First-principles data

compound  symmetry  functional  calculated E$_g$ [eV]
orthorhombic In$_2$Pa$_2$S$_5$  Cmce  HSE06  0.85